Computed values

Task: estimate the PBEsol+DMFT at 600 K with a fixed double counting result for tetragonal B2CoNb2 in No. 127.
Answer: magnetic-ion character at the poorer band edge in DMFT, set to 0 if gapless or if a wide band determines the gap 0.00 % and electronic heat capacity coefficient by DMFT 59.65 mJ/(mol K²)